Computed values

Within linear response in PBEsol, CaYMg2 [Fm-3m] is found to have a λ$_{ep}$ of 0.32.
Within r²SCAN+rVV10, Heusler Pd2ZrAl [Fm-3m] is found to have a mean atomic volume of 16.4 Å^3/atom.
Within a learned potential, Reuss's bound at 300 K, on a structure that the potential relaxed and DFT didn't, rock-salt rubidium bromide is found to have a Reuss bulk modulus at 300 K from a machine-learning interatomic potential of 14.3 GPa. Experiment gives RbBr (Fm-3m) a bulk modulus of 13 GPa (rocksalt, 293 K).
Within PBEsol, quasi-harmonic to first order, La$_{3}$MgBi$_{5}$ intermetallic [P6$_{3}$/mcm] is found to have an orientationally averaged linear TEC α at T = 300 K (GGA-PBEsol) of 18.2 ppm/K, a mode-averaged Grüneisen parameter at 300 K calculated with the PBEsol functional of 2.15 and a PBEsol thermal pressure coefficient at 300 K of 3.00 MPa/K.
ditantalum silicide [P$\bar{3}$m1] was studied in r2SCAN, where its near-Fermi-level density of states (DOS, window half-width ≈ 0.2 eV) equals 0.361 states/eV per atom, its Fermi-surface average of v$_{F}$ equals 4.942 10⁵ m/s, its isotropically averaged Drude plasma energy equals 4.184 eV, its intraband plasma energy for polarisation parallel to the basal plane equals 4.449 eV, its ħω_p,c equals 3.596 eV and its orientationally averaged ρλ figure of merit equals 18.26 10⁻¹⁶ Ω m².
manganese chromium fluoride (MnCrF$_{6}$) [C2/c] was studied in r²SCAN+U, where its transport spin polarization for the optimal current direction equals 0.0 %, its largest altermagnetic band splitting equals 0.00 eV, its mean altermagnetic spin-splitting energy ⟨ΔE⟩ equals 0.000 eV and its energy of the lowest non-altermagnetic order relative to the lowest altermagnetic order equals -1.2 meV per magnetic atom.
mercury manganese uranium oxide (Hg$_{2}$MnUO$_{6}$) [C2] was studied in r²SCAN+U, where its ρ equals 7.17 g/cm3 and its energy relative to competing phases equals 107 meV per atom.
indium(I) bromide [Cmcm] was studied in r2SCAN, where its heat of formation equals -0.77 eV/atom. Measurements on it find a formation enthalpy of -176 kJ/mol, or -0.912 eV/atom (orthorhombic).
The (0001) face of gallium aluminum oxide (GaAlO$_{3}$) [R$\bar{3}$] (film 17.7 angstroms in thickness) was studied in HSE06@PBE, where its surface electron affinity χ equals 2.34 eV.
rubidium lithium tantalum oxide (RbLiTa$_{2}$O$_{6}$) [Pmm2] (uniaxial strain ε = +1% along [100]) was studied in SCAN (remark: doubtful), where its hole effective mass m$_{h}$* harmonically averaged over directions equals 1.737 mₑ.
Within HSE06+D3, boron oxyfluoride [Pmn2$_{1}$] is found to have a heat of formation of -2.67 eV/atom. In the lab, B3O3F3 (phase not stated) shows a formation enthalpy of -2454 kJ/mol (298.15 K, solution calorimetry).
Within PET-OMAD-S (machine-learned potential), LiRuIn$_{2}$ intermetallic [Fm$\bar{3}$m] is found to have a bulk modulus K of 104 GPa.
Within PBE, strontium zinc nitride (Sr$_{2}$ZnN$_{2}$) [I4/mmm] (remark: doubtful) is found to have a hole effective mass m$_{h}$* harmonically averaged over directions of 0.783 mₑ.
Within PBEsol, ordered Cd$_{0.5}$Zn$_{0.5}$Te [P3m1] (remark: without LO-TO splitting) is found to have a highest Γ-point phonon frequency of 175 cm^-1.
europium nickel arsenide (EuNiAs) [P6$_{3}$/mmc] was studied in r²SCAN+U, where its energy of the trivalent state relative to the divalent state equals 0.31 eV per ion and its (V$_{divalent}$ − V$_{trivalent}$)/V$_{divalent}$ equals 9.4 %.
cesium tin iridium sulfide (CsSn$_{2}$IrS$_{6}$) [P$\bar{3}$1m] was studied in PBE, where its mean atomic volume equals 31.1 Å^3/atom.
Within DD-r²SCANH, potassium fluorotitanate [P$\bar{3}$m1] is found to have a calculated E$_{g}$ of 10.56 eV.
ordered Sn$_{0.25}$Ge$_{0.75}$Te [R3m] was studied in r²SCAN+rVV10, where its ρ equals 6.10 g/cm3 and its E$_{coh}$ equals 3.29 eV/atom.
lithium aluminum sulfate [Cm] was studied in r2SCAN, where its heat of formation equals -2.00 eV/atom.
platinum bismuth phosphide (Pt$_{3}$BiP) [P4mm] was studied in PBEsol, where its ρ equals 15.21 g/cm3 and its electronic DOS g(E$_{F}$) equals 0.66 per eV per atom.
Within drift-diffusion with the PBEsol barrier (HSE06 oxide band edges), ZrN/HfO$_{2}$/SiO$_{2}$ heterostructure (t_HfO$_{2}$ = 1.8 nm, t_SiO$_{2}$ = 0.7 nm) containing 3 O-plane N, 4 contact-plane Hf and 2 second-plane C is found to have a V$_{T}$ of -0.305 V.
Within r²SCAN+U+rVV10, zinc manganese fluoride (ZnMnF$_{4}$) [I4$_{1}$md] is found to have a heat of formation of -2.77 eV/atom.
Within r2SCAN, BaTl intermetallic [Pm$\bar{3}$m] is found to have a ρ of 7.17 g/cm3, an energy relative to competing phases of -42 meV per atom and an E$_{coh}$ of 2.59 eV/atom.
Mo$_{2}$Si$_{2}$N$_{5}$ [R3m] was studied in r2SCAN, where its magnetic moment per atom equals 0.00 μ_B/atom.